First-principles data

According to MVS, Mn2GeI6 in C2/m (remark: another spin order may be lower) has a net moment of 10.00 μB/formula unit. At the mBEEF level, MoCrCaO6 in Cm (remark: another spin order may be lower) shows a net moment of 2.00 μB/formula unit. At the DFT-r2SCAN level, Pt4Rh5 in I4/mmm shows a net moment of 3.26 μB/formula unit. According to DFT-r2SCAN, Th2La2NaB in P-3m1 (remark: the magnetic order is undecided) has a net moment of 0.86 μB/formula unit. According to r2SCAN+D4, LiGeSeS in C2/m has a net moment of 0.00 μB/formula unit. At the r2SCAN+rVV10 level, CrAs3Se6S2 in C2/m (remark: another spin order may be lower) shows a net moment of 1.95 μB/formula unit. At the r2SCAN+rVV10 level, AlGaSr2 in R3m shows a net moment of 0.00 μB/formula unit. At the DFT-HSE06 level, HgMn3S3Te in Pmm2 (remark: not the ground state) shows a net moment of 15.00 μB/formula unit.